DFT results

Calculations on monoclinic Zn3V2Si4O14 (space group C2/c, #15) with r²SCAN+U yield a volume of the unit cell (92 atoms) of 1032 Å³.
Calculations on AgAuBr3Cl (space group Cc) with r²SCAN+D3(BJ) yield a volume of the unit cell of 649.0 Å³ and a number of atoms in the cell of 24.
With PET-OMAD-S (machine-learned potential), we obtain for monoclinic Cd3In2GaP3Se3 (space group Cm, #8) a volume of the unit cell (Z = 2) of 614.8 Å³.
Calculations on monoclinic La3Ni7Si4 (space group C2/m, #12) with DFT-r2SCAN yield a volume of the unit cell of 458.1 Å³ and a number of atoms in the cell of 28.
With DFT-r2SCAN, we obtain for hexagonal YH3O3 a volume of the unit cell of 120.1 Å³ and a number of atoms in the cell of 14.
Calculations on orthorhombic Ti5Ta (space group Amm2, #38) with DFT-PBEsol yield a conventional cell volume of 202.7 Å³ and a number of atoms in the cell of 12.
With rev-vdW-DF2, we obtain for rhombohedral AuO2 (gold dioxide) (space group R-3m, #166) a cell volume (hexagonal axes, 9 atoms) of 113.9 Å³ and a volume per atom of 12.66 Å³.
With BEEF-vdW, we obtain for tetragonal Pt3Ni5 (space group P4/mmm, #123) a unit-cell volume (Z = 1) of 104.2 Å³.
With optB88-vdW, we obtain for rhombohedral AgSb3 (space group R-3m, #166) a volume of the unit cell (hexagonal axes, Z = 3) of 338.5 Å³.
Calculations on rhombohedral HgMg4Se2Te3 (space group R3m, #160) with DFT-PBEsol yield a unit cell volume (hexagonal axes, 30 atoms) of 920.7 Å³.
Calculations on As2Se5 (space group Fdd2) with r²SCAN+rVV10 yield a cell volume V (56 atoms) of 1714 Å³.
With DFT-PBEsol, we obtain for orthorhombic BeHg3Se2Te2 (space group Cmm2, #35) a unit cell volume (Z = 2) of 450.6 Å³.
With DFT-PBEsol, we obtain for rhombohedral CsRbPtH2 (space group R3m, #160) a unit cell volume (hexagonal axes) of 435.2 Å³, a number of atoms in the cell of 15 and a volume per atom of 29.01 Å³.
Calculations on cubic La3Bi (space group Pm-3m, #221) with DFT-r2SCAN yield a unit cell volume (Z = 1) of 130.2 Å³.
With DFT-PBEsol, we obtain for rhombohedral GaScN2 (space group R3m, #160) a cell volume (hexagonal axes) of 153.9 Å³, a number of atoms in the cell of 12 and a volume per atom of 12.83 Å³.
With DFT-r2SCAN, we obtain for tetragonal BaMn2Bi2O (space group P4/mmm, #123) a volume of the conventional unit cell of 146.7 Å³ and a number of formula units Z of 1.
With DFT (LDA), we obtain for cubic ZrO2 (space group Fm-3m) a unit cell volume (12 atoms) of 127.6 Å³ and a volume per atom of 10.64 Å³.
With MACE-MPA-0 (machine-learned potential), we obtain for trigonal Si2MoVN4 (space group P3m1, #156) a unit-cell volume of 82.94 Å³, a number of formula units Z of 1 and a volume per atom of 10.37 Å³.
With SevenNet-0 (machine-learned potential), we obtain for trigonal Co2Cu4Al9 (space group P-3m1, #164) a cell volume of 215.4 Å³, a number of formula units Z of 1 and a volume per atom of 14.36 Å³.
Calculations on Co4GeBi (space group P-6m2) with DFT-PBE yield a cell volume (Z = 1) of 80.67 Å³.
Calculations on hexagonal Ti4ZnInC2 (space group P-6m2, #187) with DFT-HSE06 yield a volume of the conventional unit cell (Z = 1) of 114.3 Å³ and a volume per atom of 14.28 Å³.
Calculations on Au3CuAg2 (space group C2/m) with DFT-HSE06 yield a unit cell volume (12 atoms) of 200.5 Å³.
Calculations on monoclinic CdZnSn2Sb4 (space group C2, #5) with DFT-PBE yield a volume of the unit cell (16 atoms) of 550.5 Å³.
Calculations on monoclinic Si3C (space group C2/m, #12) with GFN1-xTB (tight binding) yield a cell volume of 260.7 Å³ and a number of atoms in the cell of 16.